Calculations on Cu2InGe in P21/m with r2SCAN meta-GGA yield an elastic stiffness C46 of -4.7 GPa.

With r2SCAN meta-GGA, we obtain for Co4TbB4 in No. 137 an elastic stiffness C11 of 427 GPa, an elastic stiffness C12 of 160 GPa, an elastic stiffness C13 of 116 GPa, an elastic stiffness C33 of 482 GPa, an elastic stiffness C44 of 76.7 GPa and an elastic stiffness C66 of 153 GPa.

With r2SCAN meta-GGA, we obtain for Pd2Ge in I4/mmm an elastic stiffness C11 of 194 GPa, an elastic stiffness C12 of 156 GPa, an elastic stiffness C13 of 129 GPa, an elastic stiffness C33 of 174 GPa, an elastic stiffness C44 of 46.4 GPa and an elastic stiffness C66 of 78.6 GPa.

Calculations on ZnRhMg2 in No. 63 with r2SCAN meta-GGA yield an elastic stiffness C11 of 127 GPa, an elastic stiffness C12 of 50.8 GPa, an elastic stiffness C13 of 40.3 GPa, an elastic stiffness C22 of 166 GPa, an elastic stiffness C23 of 63.2 GPa and an elastic stiffness C33 of 161 GPa.

Calculations on SnIn5Y6 in No. 71 with r2SCAN meta-GGA yield an elastic stiffness C44 of 38.9 GPa, an elastic stiffness C55 of -0.3 GPa and an elastic stiffness C66 of 39.6 GPa.

Calculations on GaNbTa2 in No. 123 with r2SCAN meta-GGA yield an elastic stiffness C11 of 279 GPa, an elastic stiffness C12 of 159 GPa, an elastic stiffness C13 of 122 GPa, an elastic stiffness C33 of 322 GPa, an elastic stiffness C44 of 81.0 GPa and an elastic stiffness C66 of 97.9 GPa.

Calculations on MgIrAgIn in F-43m with r2SCAN meta-GGA yield an elastic stiffness C11 of 140 GPa, an elastic stiffness C12 of 122 GPa and an elastic stiffness C44 of 75.1 GPa.

Calculations on AgTeOF3 in No. 86 with r2SCAN meta-GGA yield an elastic stiffness C11 of 54.2 GPa, an elastic stiffness C12 of 25.3 GPa, an elastic stiffness C13 of 37.3 GPa, an elastic stiffness C33 of 70.6 GPa, an elastic stiffness C44 of 13.9 GPa and an elastic stiffness C66 of 10.4 GPa.